{"formula": "fcc Au(110)/tetragonal BaTe2(112)", "xc": "r²SCAN+rVV10 with HSE06 band edges", "remark": "this method failed a lab check: a barrier's change between two metals on one substrate", "electron barrier [eV]": 0.790, "hole barrier [eV]": 0.290}
{"formula": "cubic NiAl(111)/rhombohedral RbSmO2(0001)", "xc": "r²SCAN+rVV10 with HSE06 band edges", "remark": "this method failed a lab check: a barrier's change between two metals on one substrate; 4f levels left out", "electron barrier [eV]": 4.19, "hole barrier [eV]": 0.69}
{"formula": "Rh(111) on ZrO2(101) (tetragonal zirconia structure)", "xc": "r²SCAN+rVV10 with HSE06 band edges", "electron barrier [eV]": 2.33}
{"formula": "VPt2/GaN(10-10)", "xc": "r²SCAN with HSE06 band edges", "remark": "this method failed its lab check", "electron barrier [eV]": 0.82, "hole barrier [eV]": 2.34}
{"formula": "interface between CuAu(101) and MgSiN2(100)", "xc": "r²SCAN+rVV10 with HSE06 band edges", "electron barrier [eV]": 3.53}
{"formula": "tetragonal Pd4Se(100)/tetragonal SnO2(100)", "xc": "r²SCAN+rVV10 with HSE06 band edges", "remark": "this method failed a lab check: a barrier's change between two metals on one substrate", "electron barrier [eV]": 0.0974, "hole barrier [eV]": 2.76}
{"formula": "Fm-3m Ir(100) on I4/mmm Ba2PbO4(001)", "xc": "r²SCAN+rVV10 with HSE06 band edges", "remark": "this method failed a lab check: a barrier's change between two metals on one substrate", "electron barrier [eV]": -0.216, "hole barrier [eV]": 2.63}
{"formula": "monoclinic ZrTe3(001)/hexagonal CaIn2P2(10-10)", "xc": "r²SCAN+rVV10 with HSE06 band edges", "remark": "this method failed a lab check: a barrier's change between two metals on one substrate", "electron barrier [eV]": 1.52, "hole barrier [eV]": -0.38}
{"formula": "LaSn3/H-terminated diamond(110)", "xc": "r²SCAN with HSE06 band edges", "remark": "this method failed its lab check", "electron barrier [eV]": 4.85, "hole barrier [eV]": 0.45}
{"formula": "BaGe on InAs(001)", "xc": "r²SCAN with HSE06 band edges", "remark": "this method failed its lab check", "electron barrier [eV]": -0.66, "hole barrier [eV]": 0.91}
{"formula": "Ge impurity on the Ga site at the interface between TiN(111) and GaN(10-10)", "case": "3.03 × 10¹⁴ atoms per square centimeter", "xc": "r²SCAN", "remark": "a nearly equal site gives another shift; a lone dopant may differ; an idealized interface; this method failed its lab check on Si and Ge", "electron barrier [eV]": 0.37, "hole barrier [eV]": 1.98}
{"formula": "C40 TaGe2(10-11)/hexagonal AlN(10-10), lattice match 2", "xc": "r²SCAN+rVV10 with HSE06 band edges", "remark": "this method failed a lab check: a barrier's change between two metals on one substrate", "electron barrier [eV]": 2.62, "hole barrier [eV]": 3.02}
{"formula": "interface between Ir(001) and NaTaO3(120)", "xc": "r²SCAN+rVV10 with HSE06 band edges", "electron barrier [eV]": 0.57}
{"formula": "P4/mmm TiAl(101) on R-3c LaAlO3(10-14)", "xc": "r²SCAN+rVV10 with HSE06 band edges", "remark": "this method failed a lab check: a barrier's change between two metals on one substrate", "electron barrier [eV]": 0.929, "hole barrier [eV]": 4.31}
{"formula": "CoPt on 4H-SiC(000-1)", "xc": "r²SCAN with HSE06 band edges", "remark": "this method failed its lab check", "electron barrier [eV]": 1.05, "hole barrier [eV]": 2.08}
{"formula": "cubic LaSn3(100)/cubic NaF(100), lattice match 2", "xc": "r²SCAN+rVV10 with HSE06 band edges", "remark": "this method failed a lab check: a barrier's change between two metals on one substrate", "electron barrier [eV]": 2.29, "hole barrier [eV]": 6.55}
{"formula": "Rh2Si/InAs(001)", "xc": "r²SCAN with HSE06 band edges", "remark": "this method failed a lab check: a barrier's change between two contacts on one III–V crystal; this method failed a lab check: a barrier's change between two nitrides or other such compounds on Si or Ge", "electron barrier [eV]": -0.265, "hole barrier [eV]": 0.514}
{"formula": "WC-type ZrTe(10-11)/tetragonal LaOF(101)", "xc": "r²SCAN+rVV10 with HSE06 band edges", "remark": "this method failed a lab check: a barrier's change between two metals on one substrate", "electron barrier [eV]": 1.96, "hole barrier [eV]": 4.43}
{"formula": "CoSb/6H-SiC(000-1)", "xc": "r²SCAN with HSE06 band edges", "remark": "this method failed its lab check", "electron barrier [eV]": 1.31, "hole barrier [eV]": 1.60}
{"formula": "K(110) on LiYF4(101) (scheelite structure)", "xc": "r²SCAN+rVV10 with HSE06 band edges", "electron barrier [eV]": 1.81}
{"formula": "cubic TaC(100)/γ-AgI(100), lattice match 2", "xc": "r²SCAN+rVV10 with HSE06 band edges", "remark": "this method failed a lab check: a barrier's change between two metals on one substrate", "electron barrier [eV]": 0.742, "hole barrier [eV]": 1.53}
{"formula": "hexagonal WC(11-20)/hexagonal BaAgSb(0001)", "xc": "r²SCAN+rVV10 with HSE06 band edges", "remark": "this method failed a lab check: a barrier's change between two metals on one substrate", "electron barrier [eV]": 0.78, "hole barrier [eV]": -0.43}
{"formula": "Fm-3m HoAs(100) on Pnma YCuS2(100)", "xc": "r²SCAN+rVV10 with HSE06 band edges", "remark": "this method failed a lab check: a barrier's change between two metals on one substrate; 4f levels left out", "electron barrier [eV]": 1.08, "hole barrier [eV]": 1.57}
{"formula": "hexagonal Hf(10-11)/SiC(110) (F-43m)", "xc": "r²SCAN+rVV10 with HSE06 band edges", "remark": "this method failed a lab check: a barrier's change between two metals on one substrate", "electron barrier [eV]": 0.72, "hole barrier [eV]": 1.51, "measured": "Hf on SiC (6H): Schottky barrier for electrons 0.97 eV ((0001) face, n-type, Si-face, as-deposited contact)"}
{"formula": "Pnma PdSi(101) on R3m BaTiO3(11-20)", "xc": "r²SCAN+rVV10 with HSE06 band edges", "remark": "this method failed a lab check: a barrier's change between two metals on one substrate", "electron barrier [eV]": 0.224, "hole barrier [eV]": 3.44}
{"formula": "hexagonal SrAg5(10-10)/β-Mg2V2O7(001)", "xc": "r²SCAN+rVV10 with HSE06 band edges", "remark": "this method failed a lab check: a barrier's change between two metals on one substrate", "electron barrier [eV]": 0.386, "hole barrier [eV]": 3.84}
{"formula": "α-FeSi2/Si(001), with interfacial Zn", "xc": "r²SCAN with HSE06 band edges", "remark": "this method failed its lab check", "electron barrier [eV]": 0.67, "hole barrier [eV]": 0.45}
{"formula": "rhombohedral Bi(01-12)/cubic NbRuSb(110)", "xc": "r²SCAN+rVV10 with HSE06 band edges", "remark": "this method failed a lab check: a barrier's change between two metals on one substrate", "electron barrier [eV]": 0.29, "hole barrier [eV]": 0.70}
{"formula": "Au/CdSe(000-1)", "xc": "r²SCAN with HSE06 band edges", "remark": "this method failed a lab check: a barrier's change between two contacts on one III–V crystal; this method failed a lab check: a barrier's change between two nitrides or other such compounds on Si or Ge", "electron barrier [eV]": 0.0393, "hole barrier [eV]": 1.38, "measured": "Au on CdSe: Schottky barrier for electrons 0.49 eV (300 K, vacuum cleaved, photoresponse)"}
{"formula": "Ni2Si on Si(110), with segregated W", "xc": "r²SCAN with HSE06 band edges", "remark": "this method failed its lab check", "electron barrier [eV]": 0.46, "hole barrier [eV]": 0.66}
{"formula": "tetragonal TiAlN2(001) [rock salt (100)]/orthorhombic Sr3GeO(010)", "xc": "r²SCAN+rVV10 with HSE06 band edges", "remark": "this method failed a lab check: a barrier's change between two metals on one substrate", "electron barrier [eV]": 0.705, "hole barrier [eV]": -0.0479}
{"formula": "YPd3/diamond(001)", "xc": "r²SCAN with HSE06 band edges", "remark": "this method failed its lab check", "electron barrier [eV]": 3.95, "hole barrier [eV]": 1.34}